When Cr$_{2}$TaHfC$_{4}$ [P2/m] is calculated with r²SCAN (remark: not the ground state), the cell volume V is 83.46 Å³ and the number of formula units Z is 1.
We ran r²SCAN on SnPbSi4C5Ge [Cm] and found that its cell volume V (24 atoms) is 332.2 Å³.
We ran r²SCAN+rVV10 on InSeCl [Pmmn] and found that its cell volume V is 155.0 Å³ and its number of atoms in the cell is 6.
We ran LDA on VRuIrGa [F$\bar{4}$3m] and found that its cell volume V is 210.2 Å³, its number of formula units Z is 4 and its volume per atom is 13.14 Å³.
We ran PET-OMat-S+D3(BJ) (machine-learned potential) on Ag$_{4}$AlGa$_{3}$Se$_{4}$Te$_{4}$ [C2] and found that its cell volume V is 873.6 Å³ and its number of formula units Z is 2.
We ran GGA-PBEsol on ZrTi$_{2}$N$_{3}$ [I4/mmm] and found that its cell volume V is 123.2 Å³ and its number of formula units Z is 2.
When Mg3ZnS4 [P3m1] is calculated with LDA, the cell volume V is 168.8 Å³ and the number of formula units Z is 1.
When Cs$_{7}$RaHg$_{4}$Ge$_{4}$Te$_{16}$ [F222] is calculated with HSEsol, the cell volume V is 4650 Å³ and the number of formula units Z is 4.
We ran r²SCAN+rVV10 on Bi$_{3}$Se$_{4}$ [R$\bar{3}$m] and found that its cell volume V (hexagonal axes, 21 atoms) is 610.7 Å³ and its volume per atom is 29.08 Å³.
When Ta3TiMo2Pt2 [I4mm] is calculated with r²SCAN, the cell volume V is 262.6 Å³, the number of formula units Z is 2 and the volume per atom is 16.41 Å³.
We ran PET-OMat-S (machine-learned potential) on LuGa$_{3}$Te$_{4}$ [I422] and found that its cell volume V is 422.1 Å³ and its number of formula units Z is 2.
We ran HSE on Pb$_{2}$ScOsO$_{6}$ [C2/m] and found that its cell volume V is 258.6 Å³ and its number of atoms in the cell is 20.